Simulation summary

r2SCAN+rVV10 predicts that Ta₂Te₂Se (C2/m) has a layer spacing in the crystal of 7.13 Å and a shortest contact between layers of 3.72 Å.